Q: What does DFT (r2SCAN) give for Ti6NiRh (I4/mmm, No. 139)?
A: The energy above the hull (EAH) is 45 meV per atom, the cohesive energy of the solid is 5.08 eV/atom, the density of states at the Fermi energy is 1.11 per eV per atom, the unrenormalized Sommerfeld coefficient γ0 is 20.88 mJ/(mol K²) and the mass per unit volume is 6.02 g/cm3.

Task: estimate the DFT (r2SCAN) result for Sr3Ni4Ga2 (C2/m, No. 12).
Answer: energy above the hull (EAH) 40 meV per atom, cohesive energy of the solid 3.57 eV/atom, density of states at the Fermi energy 0.56 per eV per atom, unrenormalized Sommerfeld coefficient γ0 11.88 mJ/(mol K²) and mass per unit volume 5.63 g/cm3

Task: estimate the DFT (r2SCAN) result for SrAgGa2 (R-3m, No. 166).
Answer: energy above the hull (EAH) 100 meV per atom, cohesive energy of the solid 2.94 eV/atom, density of states at the Fermi energy 0.44 per eV per atom, unrenormalized Sommerfeld coefficient γ0 4.16 mJ/(mol K²) and mass per unit volume 5.80 g/cm3

Q: What does a learned potential, harmonic, at constant volume, on a structure that the potential relaxed and DFT didn't give for AlTa3N6 (C2/m, No. 12)?
A: The lattice specific heat Cv at 298 K (harmonic phonons, ML potential) is 175 J/(mol K).

Q: What does PBEsol+DMFT give for Ti3Ir2Si3 (P-62m)?
A: The Sommerfeld coefficient γ is 16.792 mJ/(mol K²).

Q: What does DFT (r2SCAN) give for TbRh2Ge2 (I4/mmm)?
A: The energy above the hull (EAH) is 0.0 meV per atom, the density of states at the Fermi energy is 0.49 per eV per atom, the unrenormalized Sommerfeld coefficient γ0 is 5.75 mJ/(mol K²) and the mass per unit volume is 9.73 g/cm3.

Q: What does DFT (r2SCAN) give for CaAg2Au (P21/c, No. 14)?
A: The energy above the hull (EAH) is 43 meV per atom, the cohesive energy of the solid is 3.20 eV/atom, the density of states at the Fermi energy is 0.32 per eV per atom, the unrenormalized Sommerfeld coefficient γ0 is 3.00 mJ/(mol K²), the mass per unit volume is 8.91 g/cm3 and the E_form (SOC) is -0.392 eV/atom.

Q: What does DFT (r2SCAN) give for RuSn (Pm-3m, No. 221)?
A: The mean coefficient of linear thermal expansion at room temperature is 9.584 ppm/K, the overall Grueneisen parameter (T = 300 K) is 2.279, the heat capacity at constant pressure (300 K) is 48.98 J/(mol K) and the entropy S at T = 298.15 K is 69.02 J/(mol K).